Calculated properties

Compound  Symmetry  System  experimental value  Functional  Remark  Result
Li2TaNb5O16  P1  -  -  r2SCAN  -  harmonic mean of the directional hole effective masses 1.953 m_e; maximum phonon frequency at Γ (simulation cell) 894.3 1/cm; ΔE_mix vs. C2/c LiTa3O8 and C2/c LiNb3O8 1.970 meV per atom
MgLa2SnO6  R-3  +2.4% uniaxial strain along [0001]  -  PET-OMAD-S+D3(BJ) (machine-learned potential)  -  lowest q = 0 optical phonon frequency ν_opt (minus sign if imaginary) 43.96 1/cm
Sc2VO4(AsO4)  I-4m2  -  -  r2SCAN  -  stiffness coefficient c11 276 GPa; stiffness coefficient c12 70.6 GPa; stiffness coefficient c13 114 GPa; stiffness coefficient c33 345 GPa; stiffness coefficient c44 55.7 GPa; stiffness coefficient c66 36.1 GPa
LaFeN2  P3121  300 K  -  r2SCAN  -  cubic force at classical thermal amplitudes (% of harmonic) 16; 4ph percentage of the scattering rate of heat-carrying modes 3; percentage contribution of tunneling to thermal conductivity 3
NaBiOTe  P4/nmm  -  -  PBEsol  -  lowest q = 0 optical phonon frequency ν_opt (minus sign if imaginary) 18.15 1/cm
P-4m2 InGaP2(100) [zincblende (110)] on P-4m2 InGaAs2(112) [zincblende (110)], fit 3  -  -  -  r2SCAN+rVV10 with HSE06 band edges  not checked against measurements  valence band offset ΔE_v (positive if lower in InGaAs2) -0.51 eV; conduction band offset ΔE_c (positive if lower in InGaAs2) 0.71 eV
PdAg  Fd-3m  -  -  PBEsol+SOC  -  calculated E_gap 0.00 eV
Na3Zn2RuO6  C2/m  -  -  r2SCAN  -  valence-band separation E_v1 − E_v2 within the VBM spin channel 0.04 eV
Tl2GeCl4F2  C2/m  -  -  r2SCAN+rVV10 shifted to the HSE06 gap  -  refractive index n for 589 nm light polarised at 48° to the c axis 1.92; refractive index at 589 nm for light polarized along b 2.00; RI at 589 nm (vibration direction 37° from a) 2.05
C12H8CuN4O2  P21  -  -  r2SCAN+rVV10  -  bulk modulus 18 GPa
KMgBiI6  P312  -  -  r2SCAN+rVV10  -  harmonic mean of the directional hole effective masses 1.926 m_e
Cu2CdSnTe4  I-42m  -  density = 6.1318 g/cm³ (tetragonal, calculated from lattice parameters, X-ray diffraction)  r2SCAN  -  density 5.96 g cm⁻³; energy relative to competing phases 10 meV per atom; cohesive energy 2.92 eV/atom